DFT results

We ran HSEsol on orthorhombic TlCu₂Bi (Pmmn, no. 59) and found that its cell volume (Z = 2) is 160.7 Å³.

When CdZn3O4 (Amm2) is calculated with PBEsol, the conventional cell volume is 215.3 Å³ and the number of formula units Z is 2.

We ran r2SCAN+U on cubic Rb₂NaCrF₆ (Fm3̄m, no. 225) and found that its volume of the conventional unit cell (40 atoms) is 592.4 Å³.

We ran PBE on monoclinic GeTa₂O₇ (C2, no. 5) and found that its unit cell volume is 260.4 Å³ and its number of atoms in the cell is 20.

When TaPt (Pmma) is calculated with EAM (force field) (remark: doubtful: it relaxed to a cell whose proportions differ from the given one's by over 8%), the unit cell volume is 66.78 Å³ and the number of formula units Z is 2.

When monoclinic MnGaSe₂Cl (P2/m, no. 10) is calculated with MACE-MPA-0 (machine-learned potential) (remark: not the ground state), the cell volume V is 118.2 Å³ and the number of atoms in the cell is 5.

We ran r2SCAN on monoclinic Cu₂ZrTe₂Se (C2/m, no. 12) and found that its unit cell volume (Z = 4) is 581.0 Å³.

When H5O2F (P21) is calculated with r2SCAN+rVV10, the volume of the unit cell is 147.2 Å³ and the number of formula units Z is 2.

We ran r2SCAN on Mo2Tc (I4/mmm) and found that its cell volume V (Z = 2) is 91.38 Å³ and its volume per atom is 15.23 Å³.

We ran PBEsol on tetragonal ZrVAs (I4/mmm, no. 139) and found that its volume of the conventional unit cell (12 atoms) is 194.4 Å³.

We ran vdW-DF3-opt2 on monoclinic As₄P₇ (C2/c, no. 15) and found that its unit cell volume is 2035 Å³, its number of atoms in the cell is 88 and its volume per atom is 23.13 Å³.

We ran PBEsol on trigonal ordered AlP₀.₅As₀.₅ (P3m1, no. 156) and found that its conventional cell volume is 86.61 Å³ and its number of atoms in the cell is 4.

When LuZrGe (P4/nmm) is calculated with r2SCAN, the cell volume V is 132.8 Å³, the number of atoms in the cell is 6 and the volume per atom is 22.13 Å³.

We ran LAK on tetragonal Sc₃Ir₂In (P4/mmm, no. 123) and found that its unit-cell volume (Z = 1) is 116.7 Å³ and its volume per atom is 19.45 Å³.

When monoclinic Rb₄TeSSe₄ (Cm, no. 8) is calculated with r2SCAN, the unit-cell volume (20 atoms) is 701.8 Å³.

When monoclinic K₂Se₃S₂₂ (C2, no. 5) is calculated with r2SCAN+rVV10, the unit-cell volume (Z = 2) is 1540 Å³ and the volume per atom is 28.52 Å³.

When rhombohedral Mo₃BeC₄ (R3̄m, no. 166) is calculated with r2SCAN, the unit-cell volume (hexagonal axes) is 461.3 Å³ and the number of formula units Z is 6.

When triclinic Ag₄RuO₅ (P1̄, no. 2) is calculated with HSE06, the volume of the conventional unit cell (20 atoms) is 283.4 Å³ and the volume per atom is 14.17 Å³.

When tetragonal Al₃PAs₂ (I4̄m2, no. 119) is calculated with r2SCAN, the volume of the conventional unit cell is 265.6 Å³ and the number of formula units Z is 2.

When cubic TiCoNiZn (F4̄3m, no. 216) is calculated with r2SCAN, the conventional cell volume is 193.1 Å³ and the number of formula units Z is 4.

We ran r2SCAN+D4 on orthorhombic In₂STe₂ (Imm2, no. 44) and found that its cell volume (10 atoms) is 331.5 Å³.

When orthorhombic Ti₅Nb₃ (Pmm2, no. 25) is calculated with r2SCAN, the unit-cell volume (8 atoms) is 141.4 Å³.

When SnTiN2Cl2 (Pmm2) is calculated with SevenNet-0+D3(BJ) (machine-learned potential), the volume of the unit cell (Z = 1) is 108.1 Å³.

We ran PBEsol on Cr3Si-type Ta₃Si and found that its cell volume is 130.7 Å³ and its number of atoms in the cell is 8.

We ran r2SCAN+D4 on triclinic ZnGe₁₅Si₁₆S₄₈ (P1, no. 1) and found that its unit cell volume (Z = 1) is 1871 Å³.

We ran MACE-MPA-0 (machine-learned potential) on rhombohedral AgTaS₃ (R3c, no. 161) and found that its unit-cell volume (hexagonal axes) is 609.2 Å³, its number of formula units Z is 6 and its volume per atom is 20.31 Å³.

We ran PET-OMAD-S (machine-learned potential) on hexagonal Sc₃Ir₂In₃ (P6̄2m, no. 189) and found that its unit cell volume (Z = 1) is 153.9 Å³ and its volume per atom is 19.23 Å³.

When trigonal silver gallium oxide (AgGaO₂) (P3m1, no. 156) is calculated with r2SCAN, the unit-cell volume (4 atoms) is 53.23 Å³.

We ran r2SCAN on LuYH3 (Fd-3m) and found that its volume of the unit cell is 1060 Å³, its number of atoms in the cell is 80 and its volume per atom is 13.25 Å³.

We ran PBE on rutile hafnia (P4₂/mnm, no. 136) and found that its unit cell volume is 76.57 Å³ and its number of formula units Z is 2.

We ran r2SCAN on orthorhombic Y₂NiSi₃Se (Cmcm, no. 63) and found that its unit cell volume is 521.6 Å³ and its number of atoms in the cell is 28.

We ran rMS-RPBEl on V5W3 (Cmmm) and found that its unit cell volume (16 atoms) is 228.8 Å³ and its volume per atom is 14.30 Å³.